Within hybrid DFT (HSE06), Rb₂TmYTe₄ (P2/m) (remark: 4f levels left out) is found to have a calculated band gap of 1.98 eV.
rock salt cadmium(II) telluride ((111) biaxial strain, ε = +1.5%) was studied in DFT (PBEsol), where its calculated band gap equals 0.00 eV. In experiments on unstrained CdTe (sphalerite, F-43m), the band gap is 1.5 eV (at Γ).
C₂H₂Cl₄ (P2₁/c) (at 1.5 GPa) was studied in HSE06+D3(BJ), where its calculated band gap equals 6.55 eV.
CuFeO(AsO₄) (Pnnm) was studied in hybrid DFT (HSE06), where its calculated band gap equals 3.68 eV.
ordered LiBr₀.₅Cl₀.₅ (R-3m) was studied in hybrid DFT (HSE06), where its calculated band gap equals 6.32 eV.
Rb₂UI₄F₂ (C2/m) was studied in hybrid DFT (HSE06), where its calculated band gap equals 3.32 eV.
Within r²SCAN+rVV10, Sr4As3 (Pbam) is found to have a calculated band gap of 0.83 eV.
Within hybrid DFT (HSE06), KNO (C2/m) is found to have a calculated band gap of 3.87 eV.